Computed values

formula & symmetry & theory & result \\
\hline
ordered AlTe₀.₅Se₀.₅ & R3m, no. 160 & PBE+D3(BJ) & unit-cell volume (hexagonal axes, 12 atoms) 328.7 Å³ \\
HfNiBe & P4/nmm, no. 129 & r2SCAN meta-GGA & unit-cell volume 80.22 Å³; number of atoms in the cell 6; volume per atom 13.37 Å³ \\
ordered In₀.₅Al₀.₅As₀.₅Sb₀.₅ & Pmm2, no. 25 & r2SCAN meta-GGA & unit-cell volume 115.0 Å³; number of atoms in the cell 4 \\
Zn₃Se₂Br₂ & P4̄m2, no. 115 & r2SCAN+rVV10 & unit-cell volume (7 atoms) 175.3 Å³ \\
Y₄Mg₃ & I4/mmm, no. 139 & r2SCAN meta-GGA & unit-cell volume 406.1 Å³; number of formula units Z 2 \\
Ag₃PO₄ & I4̄2m, no. 121 & r2SCAN meta-GGA & unit-cell volume 228.9 Å³; number of atoms in the cell 16 \\
NaLi₂NbO₄ & I4̄2m, no. 121 & r2SCAN meta-GGA & unit-cell volume (16 atoms) 189.4 Å³; volume per atom 11.84 Å³ \\
Heusler TiCo₂Al & Fm3̄m, no. 225 & PET-OMat-S (machine-learned potential) & unit-cell volume (16 atoms) 196.9 Å³ \\
V₆AlGe & Pm3̄, no. 200 & DFT (PBEsol) & unit-cell volume (8 atoms) 105.7 Å³ \\
NaCl₂F & P4/mmm, no. 123 & DFT (PBEsol) & unit-cell volume 79.88 Å³; number of atoms in the cell 4 \\
Ga2SbAs3 & P-3m1 & r2SCAN+rVV10 & unit-cell volume 122.5 Å³; number of formula units Z 1; volume per atom 20.41 Å³ \\
Ga₂GeS & I4̄2d, no. 122 & vdW-DF2 & unit-cell volume 414.8 Å³; number of atoms in the cell 16 \\
Sc5MgCo4 & P4/mmm & r2SCAN meta-GGA & unit-cell volume (10 atoms) 172.0 Å³ \\
Ca₂MgCdS₄ & P4/mmm, no. 123 & r2SCAN+rVV10 & unit-cell volume 167.6 Å³; number of formula units Z 1 \\
PH₂F₃ & Cmcm, no. 63 & PBEsol+D3 & unit-cell volume (Z = 4) 246.6 Å³ \\
MnCo₃Ga₄ & P4/mmm, no. 123 & DFT-LDA & unit-cell volume 91.92 Å³; number of formula units Z 1 \\
Ni₂P & Fm3̄m, no. 225 & DFT (PBE) & unit-cell volume (12 atoms) 145.0 Å³ \\
Ga₃AlN₃P & P3m1, no. 156 & LAK & unit-cell volume (8 atoms) 109.1 Å³ \\
Sn3TeSe8 & R-3m & vdW-DF-cx & unit-cell volume (hexagonal axes, 36 atoms) 956.5 Å³ \\
Ti₂TaC₂As₂ & P3̄m1, no. 164 & r2SCAN meta-GGA & unit-cell volume 95.55 Å³; number of formula units Z 1; volume per atom 13.65 Å³ \\
Ti4Si3Ge & P2/m & DFT (PBEsol) & unit-cell volume (8 atoms) 117.2 Å³ \\
Cu₂As₂O₇ & C2/m, no. 12 & r2SCAN meta-GGA & unit-cell volume (Z = 2) 271.7 Å³ \\
Mg₂Ga₂S₂Se₃ & P3̄m1, no. 164 & DFT-LDA & unit-cell volume 194.0 Å³; number of atoms in the cell 9 \\
MgCd₃Te₄ & P4̄m2, no. 115 & r2SCAN meta-GGA & unit-cell volume 279.3 Å³; number of formula units Z 1; volume per atom 34.92 Å³ \\
ScGe₃As₅ & P4/nmm, no. 129 & r2SCAN+rVV10 & unit-cell volume 362.3 Å³; number of formula units Z 2 \\
Ba₂MgCl₆ & C2/m, no. 12 & r2SCAN+rVV10 & unit-cell volume (18 atoms) 463.9 Å³ \\
CuP₂ & P2₁/c, no. 14 & OFR2 & unit-cell volume 190.2 Å³; number of formula units Z 4; volume per atom 15.85 Å³ \\
Zr2AlC MAX phase & P63/mmc & r2SCAN meta-GGA & unit-cell volume 139.1 Å³; number of atoms in the cell 8 \\
Re₃Sn & Pm3̄n, no. 223 & LAK & unit-cell volume (Z = 2) 131.2 Å³ \\
LiZnCl₃ & Cmc2₁, no. 36 & PET-MAD-S 1.6+D3(BJ) (machine-learned potential) & unit-cell volume (Z = 4) 426.3 Å³; volume per atom 21.31 Å³ \\
Mn₇SiO₁₆ & P2/c, no. 13 & r2SCAN+U & unit-cell volume 429.1 Å³; number of formula units Z 2 \\
PdAu₄ & C2/m, no. 12 & DFT (PBEsol) & unit-cell volume 164.5 Å³; number of formula units Z 2 \\